Computed values

Calculations on Na2CuAsS4 [I-42m, No. 121] with WC yield a cell volume (Z = 2) of 361.0 Å³.
With DFT-HSE06, we obtain for intermetallic Sr2AgAuBi2 [P-4m2, No. 115] a cell volume of 182.9 Å³ and a number of formula units Z of 1.
With DFT (LDA), we obtain for intermetallic TiZr2Cu [P4mm, No. 99] a cell volume of 69.99 Å³ and a number of atoms in the cell of 4.
Calculations on intermetallic RuCu [P4mm, No. 99] with DFT-PBEsol yield a cell volume of 75.14 Å³ and a number of atoms in the cell of 6.
With DFT-r2SCAN, we obtain for manganese phosphide (Mn12P7) [P-6, No. 174] a cell volume (19 atoms) of 230.1 Å³.
Calculations on intermetallic MgZn2 [C2/c, No. 15] with PET-OMAD-S (machine-learned potential) yield a cell volume (12 atoms) of 192.1 Å³.
With r²SCAN+U, we obtain for LiVO2 [P63mc] a cell volume of 77.76 Å³ and a number of formula units Z of 2.
With DFT-PBEsol, we obtain for CsY2Br7 [Cmmm] a cell volume of 700.8 Å³ and a number of formula units Z of 2.
Calculations on zirconium bismuth antimonide (Zr6BiSb) [P-6m2, No. 187] with DFT-PBE yield a cell volume of 180.9 Å³ and a number of atoms in the cell of 8.
Calculations on CsCl-type PuTe with BLYP yield a cell volume of 61.11 Å³ and a number of formula units Z of 1.
Calculations on full-Heusler Fe2TiSi with r²SCANh yield a cell volume of 177.9 Å³ and a number of atoms in the cell of 16.
With r²SCAN+rVV10, we obtain for ordered Ta1.5Nb0.5Se [P4mm, No. 99] a cell volume (6 atoms) of 113.1 Å³.
With DFT-r2SCAN, we obtain for intermetallic WCr8 [I4/mmm, No. 139] a cell volume of 212.7 Å³ and a number of formula units Z of 2.
Calculations on ordered Al0.25Ga0.75N [Cm, No. 8] with DFT-r2SCAN yield a cell volume (32 atoms) of 357.4 Å³ and a volume per atom of 11.17 Å³.
Calculations on HfNbInC [P63mc] with DFT-r2SCAN yield a cell volume of 132.5 Å³ and a number of atoms in the cell of 8.
With DFT-r2SCAN, we obtain for Zn2CdWO6 [Imm2] a cell volume (Z = 2) of 299.9 Å³.
Calculations on Ba3SbF4 [P-3m1, No. 164] with r²SCAN+rVV10 yield a cell volume (Z = 1) of 198.0 Å³.
With MACE-MPA-0 (machine-learned potential), we obtain for intermetallic Co2RuAl4 [R3m, No. 160] a cell volume (hexagonal axes, Z = 3) of 286.4 Å³.
With DFT-r2SCAN, we obtain for sodium scandium fluoride (Na3ScF6) [Fm-3m, No. 225] a cell volume of 569.2 Å³ and a number of atoms in the cell of 40.
Calculations on zinc-blende InAs [F-43m] with PBE+D3(BJ) yield a cell volume (Z = 4) of 228.6 Å³ and a volume per atom of 28.58 Å³.
With MACE-MPA-0 (machine-learned potential), we obtain for pyrite-type RuSe2 a cell volume of 218.1 Å³ and a number of atoms in the cell of 12.
With DFT-r2SCAN, we obtain for intermetallic Ca3Zn2In2 [Cmmm, No. 65] a cell volume (Z = 2) of 356.2 Å³.
With DFT-PBE, we obtain for intermetallic ScY6Li [P-6m2, No. 187] a cell volume of 242.0 Å³ and a number of atoms in the cell of 8.
With HSE06+D3(BJ), we obtain for titanium tin selenide (TiSn3Se8) [P2/m, No. 10] a cell volume (12 atoms) of 284.6 Å³.
With r²SCAN+rVV10, we obtain for rubidium mercury oxide (Rb2HgO) [Cm, No. 8] a cell volume of 250.4 Å³ and a number of formula units Z of 2.
Calculations on SbS [P-3m1] with r²SCAN+D3(BJ) yield a cell volume (12 atoms) of 306.7 Å³.
With r²SCAN+U, we obtain for zinc nickel tantalum oxide (Zn2NiTa2O8) [C2/c, No. 15] a cell volume (52 atoms) of 576.2 Å³.
With DFT-r2SCAN, we obtain for scandium aluminum nitride (Sc2AlN3) [P2/m, No. 10] a cell volume of 126.0 Å³ and a number of atoms in the cell of 12.
Calculations on MgY2ZnCd3 [Cm] with PET-MAD-S 1.6 (machine-learned potential) yield a cell volume (14 atoms) of 323.5 Å³.
With r²SCAN+rVV10, we obtain for wurtzite-derived orthorhombic ZnSnN2 [Pna21, No. 33] a cell volume of 213.6 Å³, a number of formula units Z of 4 and a volume per atom of 13.35 Å³.
With PET-MAD-S 1.6 (machine-learned potential), we obtain for ZrHfTi2Si4 [Pmmm] a cell volume of 129.3 Å³ and a number of atoms in the cell of 8.
Calculations on ruthenium tungsten oxide (Ru3WO8) [Immm, No. 71] with DFT-r2SCAN yield a cell volume of 257.5 Å³ and a number of formula units Z of 2.